r2SCAN predicts that RuCuZn6 (Cmmm) has a 11 component of the elastic stiffness tensor in Voigt notation of 144 GPa, a 12 component of the elastic stiffness tensor in Voigt notation of 117 GPa, a 13 component of the elastic stiffness tensor in Voigt notation of 131 GPa, a 22 component of the elastic stiffness tensor in Voigt notation of 211 GPa, a 23 component of the elastic stiffness tensor in Voigt notation of 52.4 GPa and a 33 component of the elastic stiffness tensor in Voigt notation of 211 GPa.

r2SCAN gives Sr₂Zn₃Al₂ (C2/m, monoclinic) a 11 component of the elastic stiffness tensor in Voigt notation of 81.9 GPa, a 12 component of the elastic stiffness tensor in Voigt notation of 34.1 GPa, a 13 component of the elastic stiffness tensor in Voigt notation of 14.4 GPa, a 22 component of the elastic stiffness tensor in Voigt notation of 86.8 GPa, a 23 component of the elastic stiffness tensor in Voigt notation of 38.1 GPa and a 33 component of the elastic stiffness tensor in Voigt notation of 80.5 GPa.

r2SCAN predicts that TaNbPd₆ (Pmm2, orthorhombic) has a 11 component of the elastic stiffness tensor in Voigt notation of 362 GPa, a 12 component of the elastic stiffness tensor in Voigt notation of 135 GPa, a 13 component of the elastic stiffness tensor in Voigt notation of 158 GPa, a 22 component of the elastic stiffness tensor in Voigt notation of 376 GPa, a 23 component of the elastic stiffness tensor in Voigt notation of 152 GPa and a 33 component of the elastic stiffness tensor in Voigt notation of 348 GPa.

r2SCAN predicts that Tb₂FeSi₂ (C2/m, monoclinic) has a 46 component of the elastic stiffness tensor in Voigt notation of 3.5 GPa.

r2SCAN gives Sc2Nb4Al3C3 (C2/c) a 46 component of the elastic stiffness tensor in Voigt notation of -0.5 GPa.

r2SCAN predicts that Ni₈Zn (I4/mmm, tetragonal) has a 11 component of the elastic stiffness tensor in Voigt notation of 362 GPa, a 12 component of the elastic stiffness tensor in Voigt notation of 88.3 GPa, a 13 component of the elastic stiffness tensor in Voigt notation of 170 GPa, a 33 component of the elastic stiffness tensor in Voigt notation of 287 GPa, a 44 component of the elastic stiffness tensor in Voigt notation of 136 GPa and a 66 component of the elastic stiffness tensor in Voigt notation of 55.6 GPa.

r2SCAN+rVV10 and r2SCAN gives tungsten tetrabromide oxide (WOBr₄) (I4, tetragonal) a 11 component of the elastic stiffness tensor in Voigt notation of 21.5 GPa, a 12 component of the elastic stiffness tensor in Voigt notation of 11.8 GPa, a 13 component of the elastic stiffness tensor in Voigt notation of 9.0 GPa, a 33 component of the elastic stiffness tensor in Voigt notation of 77.6 GPa, a 44 component of the elastic stiffness tensor in Voigt notation of 9.6 GPa and a 66 component of the elastic stiffness tensor in Voigt notation of 16.4 GPa.

r2SCAN gives BiMo₂S₂ (P2₁/m, monoclinic) a 44 component of the elastic stiffness tensor in Voigt notation of 58.1 GPa, a 55 component of the elastic stiffness tensor in Voigt notation of 31.1 GPa, a 66 component of the elastic stiffness tensor in Voigt notation of 46.0 GPa, a 15 component of the elastic stiffness tensor in Voigt notation of 5.3 GPa, a 25 component of the elastic stiffness tensor in Voigt notation of -3.9 GPa and a 35 component of the elastic stiffness tensor in Voigt notation of 20.6 GPa.

r2SCAN predicts that La₃Au₈Al₃ (C2/m, monoclinic) has a 11 component of the elastic stiffness tensor in Voigt notation of 111 GPa, a 12 component of the elastic stiffness tensor in Voigt notation of 84.3 GPa, a 13 component of the elastic stiffness tensor in Voigt notation of 67.3 GPa, a 22 component of the elastic stiffness tensor in Voigt notation of 161 GPa, a 23 component of the elastic stiffness tensor in Voigt notation of 80.6 GPa and a 33 component of the elastic stiffness tensor in Voigt notation of 151 GPa.

r2SCAN+rVV10 predicts that BaCaTe₂ (C2/m, monoclinic) has a 11 component of the elastic stiffness tensor in Voigt notation of 57.1 GPa, a 12 component of the elastic stiffness tensor in Voigt notation of 29.2 GPa, a 13 component of the elastic stiffness tensor in Voigt notation of 20.9 GPa, a 22 component of the elastic stiffness tensor in Voigt notation of 62.3 GPa, a 23 component of the elastic stiffness tensor in Voigt notation of 15.7 GPa and a 33 component of the elastic stiffness tensor in Voigt notation of 68.9 GPa.

r2SCAN+U gives PdCrF₆ (P-1, triclinic) a 11 component of the elastic stiffness tensor in Voigt notation of 91.6 GPa, a 12 component of the elastic stiffness tensor in Voigt notation of 9.3 GPa, a 13 component of the elastic stiffness tensor in Voigt notation of 44.4 GPa, a 22 component of the elastic stiffness tensor in Voigt notation of 79.9 GPa, a 23 component of the elastic stiffness tensor in Voigt notation of 44.2 GPa and a 33 component of the elastic stiffness tensor in Voigt notation of 111 GPa.

r2SCAN+U predicts that LiMnAsO4 (Pnma) has a 11 component of the elastic stiffness tensor in Voigt notation of 129 GPa, a 12 component of the elastic stiffness tensor in Voigt notation of 60.6 GPa, a 13 component of the elastic stiffness tensor in Voigt notation of 48.7 GPa, a 22 component of the elastic stiffness tensor in Voigt notation of 150 GPa, a 23 component of the elastic stiffness tensor in Voigt notation of 42.7 GPa and a 33 component of the elastic stiffness tensor in Voigt notation of 166 GPa.

r2SCAN predicts that CaNiC2 (Amm2) has a 44 component of the elastic stiffness tensor in Voigt notation of 133 GPa, a 55 component of the elastic stiffness tensor in Voigt notation of 56.4 GPa and a 66 component of the elastic stiffness tensor in Voigt notation of 54.9 GPa.

r2SCAN predicts that Ca2Cu3AuGa4 (P-4m2) has a 11 component of the elastic stiffness tensor in Voigt notation of 121 GPa, a 12 component of the elastic stiffness tensor in Voigt notation of 40.8 GPa, a 13 component of the elastic stiffness tensor in Voigt notation of 69.9 GPa, a 33 component of the elastic stiffness tensor in Voigt notation of 128 GPa, a 44 component of the elastic stiffness tensor in Voigt notation of 33.0 GPa and a 66 component of the elastic stiffness tensor in Voigt notation of 26.0 GPa.

r2SCAN+rVV10 gives C₆H₈KN₅O₂ (C2/c, monoclinic) a 46 component of the elastic stiffness tensor in Voigt notation of 1.7 GPa.

r2SCAN predicts that Ca₂PdO₃ (Immm, orthorhombic) has a 44 component of the elastic stiffness tensor in Voigt notation of 93.8 GPa, a 55 component of the elastic stiffness tensor in Voigt notation of 40.3 GPa and a 66 component of the elastic stiffness tensor in Voigt notation of 25.6 GPa.

r2SCAN gives Ba₃LaIrO₆ (R-3c, rhombohedral) a 11 component of the elastic stiffness tensor in Voigt notation of 153 GPa, a 12 component of the elastic stiffness tensor in Voigt notation of 72.3 GPa, a 13 component of the elastic stiffness tensor in Voigt notation of 69.8 GPa, a 33 component of the elastic stiffness tensor in Voigt notation of 219 GPa, a 44 component of the elastic stiffness tensor in Voigt notation of 51.4 GPa and a 14 component of the elastic stiffness tensor in Voigt notation of 5.9 GPa.

r2SCAN predicts that FeCo₄ (C2/m, monoclinic) has a 44 component of the elastic stiffness tensor in Voigt notation of 109 GPa, a 55 component of the elastic stiffness tensor in Voigt notation of 88.8 GPa, a 66 component of the elastic stiffness tensor in Voigt notation of 111 GPa, a 15 component of the elastic stiffness tensor in Voigt notation of -27.9 GPa, a 25 component of the elastic stiffness tensor in Voigt notation of 45.3 GPa and a 35 component of the elastic stiffness tensor in Voigt notation of -16.8 GPa.

r2SCAN gives Fe₂Pd₃Ag (P4/mmm, tetragonal) a 11 component of the elastic stiffness tensor in Voigt notation of 220 GPa, a 12 component of the elastic stiffness tensor in Voigt notation of 105 GPa, a 13 component of the elastic stiffness tensor in Voigt notation of 142 GPa, a 33 component of the elastic stiffness tensor in Voigt notation of 208 GPa, a 44 component of the elastic stiffness tensor in Voigt notation of 69.4 GPa and a 66 component of the elastic stiffness tensor in Voigt notation of 30.2 GPa.

r2SCAN predicts that KVP2S7 (C2) has a 11 component of the elastic stiffness tensor in Voigt notation of 77.3 GPa, a 12 component of the elastic stiffness tensor in Voigt notation of 14.2 GPa, a 13 component of the elastic stiffness tensor in Voigt notation of 8.1 GPa, a 22 component of the elastic stiffness tensor in Voigt notation of 50.1 GPa, a 23 component of the elastic stiffness tensor in Voigt notation of 5.5 GPa and a 33 component of the elastic stiffness tensor in Voigt notation of 23.2 GPa.

r2SCAN gives BaCa₂WN₄ (Pmn2₁, orthorhombic) a 11 component of the elastic stiffness tensor in Voigt notation of 131 GPa, a 12 component of the elastic stiffness tensor in Voigt notation of 87.4 GPa, a 13 component of the elastic stiffness tensor in Voigt notation of 82.7 GPa, a 22 component of the elastic stiffness tensor in Voigt notation of 98.8 GPa, a 23 component of the elastic stiffness tensor in Voigt notation of 53.2 GPa and a 33 component of the elastic stiffness tensor in Voigt notation of 110 GPa.

r2SCAN predicts that lithium superoxide (LiO₂) (P2₁/c, monoclinic) has a 44 component of the elastic stiffness tensor in Voigt notation of 11.9 GPa, a 55 component of the elastic stiffness tensor in Voigt notation of 8.9 GPa, a 66 component of the elastic stiffness tensor in Voigt notation of 45.6 GPa, a 15 component of the elastic stiffness tensor in Voigt notation of 14.5 GPa, a 25 component of the elastic stiffness tensor in Voigt notation of 7.3 GPa and a 35 component of the elastic stiffness tensor in Voigt notation of 0.1 GPa.

r2SCAN gives Y₃ScO₆ (Cmc2₁, orthorhombic) a 44 component of the elastic stiffness tensor in Voigt notation of 55.3 GPa, a 55 component of the elastic stiffness tensor in Voigt notation of 57.1 GPa and a 66 component of the elastic stiffness tensor in Voigt notation of 32.6 GPa.

r2SCAN predicts that V6MoFe5 (Immm) has a 44 component of the elastic stiffness tensor in Voigt notation of 91.4 GPa, a 55 component of the elastic stiffness tensor in Voigt notation of 94.0 GPa and a 66 component of the elastic stiffness tensor in Voigt notation of 90.9 GPa.

r2SCAN predicts that Ca₂Au₂Pb (P4/mbm, tetragonal) has a 11 component of the elastic stiffness tensor in Voigt notation of 82.4 GPa, a 12 component of the elastic stiffness tensor in Voigt notation of 45.8 GPa, a 13 component of the elastic stiffness tensor in Voigt notation of 43.4 GPa, a 33 component of the elastic stiffness tensor in Voigt notation of 66.1 GPa, a 44 component of the elastic stiffness tensor in Voigt notation of 29.8 GPa and a 66 component of the elastic stiffness tensor in Voigt notation of 24.9 GPa.

r2SCAN gives Zr₂Pd₃Au₂ (C2/m, monoclinic) a 11 component of the elastic stiffness tensor in Voigt notation of 270 GPa, a 12 component of the elastic stiffness tensor in Voigt notation of 138 GPa, a 13 component of the elastic stiffness tensor in Voigt notation of 120 GPa, a 22 component of the elastic stiffness tensor in Voigt notation of 229 GPa, a 23 component of the elastic stiffness tensor in Voigt notation of 159 GPa and a 33 component of the elastic stiffness tensor in Voigt notation of 216 GPa.

r2SCAN gives Ti₃Ni₂Ga₃ (P-62m, hexagonal) a 11 component of the elastic stiffness tensor in Voigt notation of 241 GPa, a 12 component of the elastic stiffness tensor in Voigt notation of 101 GPa, a 13 component of the elastic stiffness tensor in Voigt notation of 110 GPa, a 33 component of the elastic stiffness tensor in Voigt notation of 185 GPa and a 44 component of the elastic stiffness tensor in Voigt notation of 97.0 GPa.

r2SCAN gives Ca2AgSn3 (Cm) a 46 component of the elastic stiffness tensor in Voigt notation of -8.8 GPa.

r2SCAN predicts that Zn₂InGa₂ (I4/mmm, tetragonal) has a 11 component of the elastic stiffness tensor in Voigt notation of 87.9 GPa, a 12 component of the elastic stiffness tensor in Voigt notation of 46.2 GPa, a 13 component of the elastic stiffness tensor in Voigt notation of 34.9 GPa, a 33 component of the elastic stiffness tensor in Voigt notation of 134 GPa, a 44 component of the elastic stiffness tensor in Voigt notation of 32.7 GPa and a 66 component of the elastic stiffness tensor in Voigt notation of 11.4 GPa.

r2SCAN gives HfMoCu (P4/nmm, tetragonal) a 11 component of the elastic stiffness tensor in Voigt notation of 295 GPa, a 12 component of the elastic stiffness tensor in Voigt notation of 119 GPa, a 13 component of the elastic stiffness tensor in Voigt notation of 117 GPa, a 33 component of the elastic stiffness tensor in Voigt notation of 286 GPa, a 44 component of the elastic stiffness tensor in Voigt notation of 75.3 GPa and a 66 component of the elastic stiffness tensor in Voigt notation of 83.9 GPa.

r2SCAN+rVV10 gives Y₄GaPTe₂ (P2/m, monoclinic) a 44 component of the elastic stiffness tensor in Voigt notation of 57.5 GPa, a 55 component of the elastic stiffness tensor in Voigt notation of 55.9 GPa, a 66 component of the elastic stiffness tensor in Voigt notation of 44.0 GPa, a 15 component of the elastic stiffness tensor in Voigt notation of -18.3 GPa, a 25 component of the elastic stiffness tensor in Voigt notation of 22.7 GPa and a 35 component of the elastic stiffness tensor in Voigt notation of 0.4 GPa.

r2SCAN+rVV10 gives C₈H₈Br₂CdN₂S₂ (P-1, triclinic) a 11 component of the elastic stiffness tensor in Voigt notation of 20.9 GPa, a 12 component of the elastic stiffness tensor in Voigt notation of 6.9 GPa, a 13 component of the elastic stiffness tensor in Voigt notation of 5.6 GPa, a 22 component of the elastic stiffness tensor in Voigt notation of 40.2 GPa, a 23 component of the elastic stiffness tensor in Voigt notation of 11.2 GPa and a 33 component of the elastic stiffness tensor in Voigt notation of 25.7 GPa.